DFT results

Q: What does r2SCAN+rVV10 give for Ge4Te3Se (10-1) (P2/c) (Ge4Te3Se termination above Ge4Te3Se)?
A: The direction-averaged surface stress (tensile positive) is -0.3 N/m.

Task: estimate the r2SCAN+rVV10 result for CsSmMnSe3 (010) (Cmcm) (Cs termination above 2 Se) (remark: 4f levels left out).
Answer: direction-averaged surface stress (tensile positive) -0.1 N/m